At the HSE06 level, Li4PtO4 (I4/m) (remark: doubtful: it relaxed to a cell whose proportions differ from the given one's by over 8%) shows a unit-cell volume of 184.4 Å³ and a number of atoms in the cell of 18.
At the revPBE+D3(BJ) level, chalcopyrite ZnSnP2 (I-42d) shows a unit-cell volume of 353.3 Å³ and a number of formula units Z of 4.
At the PBEsol level, Na4LiI5 (Immm) shows a unit-cell volume of 628.3 Å³, a number of atoms in the cell of 20 and a volume per atom of 31.42 Å³.
At the r²SCAN+U level, Cs2ZnVF6 (Fm-3m) shows a unit-cell volume (Z = 4) of 612.8 Å³.
According to r²SCAN+rVV10, Ga3MoTe5 (P312) has a unit-cell volume (36 atoms) of 1069 Å³ and a volume per atom of 29.70 Å³.
At the PBEsol level, Sn3Cd2SeTe4 (R3m) shows a unit-cell volume (hexagonal axes, 30 atoms) of 851.6 Å³ and a volume per atom of 28.39 Å³.
At the r2SCAN level, Li2SiSe3 (Cc) shows a unit-cell volume (24 atoms) of 550.1 Å³.
According to r²SCAN+rVV10, ruthenium tetraphosphide (P-1) has a unit-cell volume (Z = 4) of 312.0 Å³ and a volume per atom of 15.60 Å³.
At the r2SCAN level, Nb6Ni6Zn (R-3m) shows a unit-cell volume (hexagonal axes) of 542.1 Å³ and a number of atoms in the cell of 39.
According to revPBE, SnSi3O8 (P2/m) has a unit-cell volume (12 atoms) of 111.8 Å³ and a volume per atom of 9.318 Å³.
According to PBE, ZrSi2O6 (C2/c) has a unit-cell volume (Z = 4) of 477.0 Å³.
At the MACE-MPA-0 (machine-learned potential) level, wolframite-type gallium tantalate (P2/c) shows a unit-cell volume (Z = 2) of 131.9 Å³.
According to HSE12s+SOC, Ta2MoO6 (P42/mnm) has a unit-cell volume of 206.9 Å³ and a number of atoms in the cell of 18.
According to r²SCAN+rVV10, hafnium triselenide (P21/m) has a unit-cell volume of 188.9 Å³ and a number of atoms in the cell of 8.
At the PBEsol level, Zr6PtAl2 (P-62m) shows a unit-cell volume (9 atoms) of 183.3 Å³.
According to MACE-MPA-0 (machine-learned potential), Sc2PbTiO6 (Pmn21) has a unit-cell volume (Z = 2) of 247.1 Å³.